When an atomically thin sheet of SnGeSb4Se8 is calculated with vdW-DF3-opt2 (remark: doubtful: it includes the strain energy of another functional's geometry), the energy of formation is -0.2 eV per atom.